Compound, Space group, Case, expt., Method, Remark, Result
NaCl-type InAs, -, (001)-plane biaxial strain: -2%, -, HSE06, -, minimum optical phonon frequency ω_min at the Γ point (imaginary modes negative) 76.48 cm-1
TiGa3–3C-SiC(110) interface, -, -, -, r2SCAN with HSE06 band edges, this method failed its lab check, n-type barrier height 0.46 eV; p-type barrier height 1.77 eV
C3H4CuN3S, P21/c, -, -, r2SCAN+rVV10, -, G-modulus 12.4 GPa; Young modulus 32.1 GPa; lateral contraction ratio ν 0.30; mass per unit volume 2.51 g/cm3; K 23.6 GPa; universal anisotropy index A^U 2.3
C16H14N4O, P21, -, -, r2SCAN+rVV10, -, "electron DOS mass m_de 4.2 m₀; conduction-band effective DOS at 300 K 2.2e+20 per cm³; energy difference between the first and second conduction bands 0.13 eV; effective hole mass 35 m₀; m*_DOS,h 19 m₀; effective valence band density of states (300 K) 2.1e+21 per cm³"
Zn2ScF7, No. 2, spin polarisation off, -, r²SCAN, -, V/N 12.1 A^3/atom
Sr2Ti7O16, R-3, holes, -, r2SCAN with spin–orbit coupling, -, maximum S²σ/τ at 300 K 16 ×10¹⁰ W/(m K² s); maximum S²σ/τ at 600 K 28 ×10¹⁰ W/(m K² s); maximum S²σ/τ at 900 K 31 ×10¹⁰ W/(m K² s)
YNbNi10, No. 47, -, -, r2SCAN with spin–orbit coupling, -, spin-only magnetisation 0.25 T
CsCeF5, No. 71, -, -, r²SCAN, -, calculated bandgap energy 3.30 eV
rutile SnO2, No. 136, (110)-plane biaxial strain: +3.6%, "unstrained SnO2 (rutile, P42/mnm): highest zone-centre phonon = 776 cm⁻¹ (B2g Raman)", r²SCAN, without LO-TO splitting, highest phonon wavenumber at q = 0 (without LO–TO splitting) 721 cm-1
NaMgBr3, No. 62, -, -, r²SCAN, -, V/N 25.9 A^3/atom
orthorhombic MgSiN2, -, -, -, r²SCAN, -, energy offset between the first and second valence bands 0.00 eV
Ba2Cd4InSi3, P-4m2, on the lattice of Ba2Ag4InSi3, -, r²SCAN, -, calculated bandgap energy 0.00 eV